Calculated properties

| Formula | Space group | Case | Theory | Result |
|---|---|---|---|---|
| (Hf0.75Zr0.25)2CuSb3 | P-4m2 | random mixed crystal | r²SCAN | mean nearest neighbour distances (Hf–Cu) 2.97 Å; mean nearest neighbour distances (Hf–Sb) 2.97 Å; mean nearest neighbour distances (Zr–Cu) 3.00 Å; mean nearest neighbour distances (Zr–Sb) 2.98 Å |
| Ga1.5Co0.5O3 | C2/m | random alloy | r²SCAN | mean nearest neighbour distances (Ga–O) 1.93 Å; mean nearest neighbour distances (Co–O) 1.90 Å |